DFT results

RbLaMnS₃ (Cmcm) by HSE06 => theoretical band gap 3.03 eV
BaIr₂GeSi (P4/nmm), face: (0 0 1) by r2SCAN => area fraction of {001} facets in the Wulff shape 26 %
Tm(NO₃)₃ (P2₁/c) by r²SCAN+rVV10 shifted to the HSE06 gap => b-axis refractive index at 589 nm 1.68, n(589 nm) at 36° from the a axis 1.70, index of refraction at 589 nm for light polarized 39° from the c-axis 1.81
Hf₂Nb₂CN₃(110) (P2/m), 10.7 Å film by HISS => D(E) averaged from about 0.2 eV below to about 0.2 eV above EF 0.217 states/eV per atom